Simulation summary

r²SCAN run on orthorhombic Ti2SrO5 (Cmcm) finished: ΔE_hull = 65 meV atom⁻¹, cohesive energy = 6.51 eV atom⁻¹, D_calc = 4.48 g/cm3
r2SCAN+rVV10 run on WO2Cl2 (Pmc21) finished: ΔE_hull = 17 meV atom⁻¹, cohesive energy = 5.14 eV atom⁻¹, D_calc = 4.05 g/cm3, formation energy with SOC = -1.786 eV atom⁻¹; vs lab value: WO2Cl2 (Immm): density 4.586 g/cm³; WO2Cl2 (phase not stated): formation enthalpy -780 kJ/mol (298 K)
r2SCAN+U run on trigonal MoNpNiO6 (P-31c) finished: ΔE_hull = 190 meV atom⁻¹, D_calc = 7.74 g/cm3
r²SCAN run on monoclinic Pu3CaK2O12 (C2/m) finished: ΔE_hull = 36 meV atom⁻¹, cohesive energy = 5.22 eV atom⁻¹, D_calc = 6.02 g/cm3, formation energy with SOC = -2.657 eV atom⁻¹
r²SCAN run on monoclinic HfLiNaO3 (C2/c) finished: ΔE_hull = 22 meV atom⁻¹, cohesive energy = 5.83 eV atom⁻¹, D_calc = 6.36 g/cm3, formation energy with SOC = -2.904 eV atom⁻¹
r²SCAN run on Hg3CrO4S2 (P21/c) finished: ΔE_hull = 183 meV atom⁻¹, cohesive energy = 3.17 eV atom⁻¹, D_calc = 6.93 g/cm3, formation energy with SOC = -0.960 eV atom⁻¹; vs lab value: density 7.11 g/cm³ (edoylerite, monoclinic, calculated from X-ray cell)
r2SCAN+rVV10 run on rhombohedral Pb3SrI8 (R-3m) finished: ΔE_hull = 5 meV atom⁻¹, cohesive energy = 2.94 eV atom⁻¹, D_calc = 5.50 g/cm3, formation energy with SOC = -0.960 eV atom⁻¹
r2SCAN+U run on monoclinic Ni5O8 (C2/m) finished: ΔE_hull = 83 meV atom⁻¹, D_calc = 5.69 g/cm3
r²SCAN run on tetragonal AmLiCl4 (I4_1/a) finished: ΔE_hull = 0.0 meV atom⁻¹, cohesive energy = 3.75 eV atom⁻¹, D_calc = 4.59 g/cm3, formation energy with SOC = -2.260 eV atom⁻¹
r²SCAN run on rhombohedral ordered ZnSe0.8S0.2 (R3m) finished: ΔE_hull = 8 meV atom⁻¹, cohesive energy = 2.91 eV atom⁻¹, D_calc = 5.07 g/cm3
r2SCAN+rVV10 run on Cs3SbBr7 (P4/mbm) finished: ΔE_hull = 60 meV atom⁻¹, cohesive energy = 2.81 eV atom⁻¹, D_calc = 4.18 g/cm3, formation energy with SOC = -1.395 eV atom⁻¹
r2SCAN+U run on monoclinic MoNbCa2O6 (P2_1/c) finished: ΔE_hull = 0.0 meV atom⁻¹, D_calc = 4.95 g/cm3